| Crystal | Symmetry | Functional | Remark | Energy relative to the composition-weighted average of Ru2Co3 and Ru2Ni3 in their R-3m forms [meV/atom] |
|---|---|---|---|---|
| Ru4CoNi5 | P2/m | HSEsol | doubtful | -31.96 |